Simulation summary

HSE06 hybrid DFT gives kusachiite (Bi₂CuO₄) (remark: not the ground state) a volume of the unit cell of 428.6 Å³ and a number of formula units Z of 4.

PW91 gives Cu1 K1 O1 [F4̄3m] a unit-cell volume of 202.6 Å³, a number of atoms in the cell of 12 and a volume per atom of 16.88 Å³.

HSE06 hybrid DFT gives WSe2O [P4/mmm] a volume of the conventional unit cell of 91.07 Å³ and a number of formula units Z of 1.

EAM (force field) predicts that Ni1 Pt7 [Fm3̄m] has a unit cell volume (Z = 4) of 463.0 Å³.